Simulation summary

CeRuN₂ [P4/mmm, #123] by r²SCAN => volume of the conventional unit cell 51.44 Å³, number of atoms in the cell 4, volume per atom 12.86 Å³
Ti5Sb3N [P63/mcm] by r²SCAN => unit cell volume 301.1 Å³, number of formula units Z 2
BaCuScS₃ [Cmcm, #63] by r²SCAN => unit cell volume (Z = 4) 513.4 Å³, volume per atom 21.39 Å³
Hf₂MnNi [P4/mmm, #123] by GGA-PBEsol => volume of the conventional unit cell 60.88 Å³, number of formula units Z 1
CdAlAsSe [R3m, #160] by SevenNet-0+D3(BJ) (machine-learned potential) => unit cell volume (hexagonal axes, 12 atoms) 300.0 Å³
Hf₂NiSi₂ [P4/mbm, #127] by GGA-PBEsol => unit cell volume (10 atoms) 153.2 Å³, volume per atom 15.32 Å³
Pt₂AgAu₅ [I4/mmm, #139] by HSE => cell volume (Z = 2) 270.0 Å³, volume per atom 16.88 Å³
NdSiTe3 [R-3] by GGA-PBE => cell volume V (hexagonal axes, Z = 6) 1154 Å³
PuHCl₅ [C2/c, #15] by r2SCAN+rVV10 => unit cell volume 716.0 Å³, number of formula units Z 4, volume per atom 25.57 Å³
NaAl11O17 [P63/mmc] by revPBE => unit cell volume 641.5 Å³, number of atoms in the cell 58
SrPt₂Au₃ [P6/mmm, #191] by r²SCAN => cell volume V 121.4 Å³, number of atoms in the cell 6
Cu8Au [Immm] by PET-OMAD-S (machine-learned potential) => volume of the conventional unit cell 217.3 Å³, number of atoms in the cell 18, volume per atom 12.07 Å³
ZnAuF6 [P21/c] by r²SCAN => conventional cell volume 214.9 Å³, number of formula units Z 2
alpha-quartz silica by non-SCC DFTB (tight binding) => unit cell volume (Z = 3) 110.7 Å³, volume per atom 12.30 Å³
LaTiAlGe₂ [I-4m2, #119] by r²SCAN => conventional cell volume (10 atoms) 203.2 Å³, volume per atom 20.32 Å³
silicon pyrophosphate [Pa-3, #205] by revTPSS => cell volume (40 atoms) 458.4 Å³
C7H10O5 [P21] by r2SCAN+D3(BJ) => unit cell volume (44 atoms) 382.1 Å³
Cu₂GeSSe₂ [Cmc2₁, #36] by N12 => unit-cell volume 484.5 Å³, number of formula units Z 4
CdZn₄S₃Se₂ [R3m, #160] by GGA-PBEsol => conventional cell volume (hexagonal axes, 30 atoms) 645.1 Å³
Ni₃Si₈O₁₉ [P1, #1] by r2SCAN+U => cell volume 432.3 Å³, number of atoms in the cell 30
SrIrF6 [C2/m] by r²SCAN => cell volume V (Z = 2) 213.1 Å³
calcium oxide [P4₂/mnm, #136] by PET-OMAD-S (machine-learned potential) => volume of the conventional unit cell (8 atoms) 143.5 Å³
Ga₆As₅Sb [Pm, #6] by GFN1-xTB (tight binding) => unit cell volume (12 atoms) 298.7 Å³
ordered Ba₁.₅Sr₀.₅Ag [C2/m, #12] by r²SCAN => unit cell volume 1103 Å³, number of atoms in the cell 24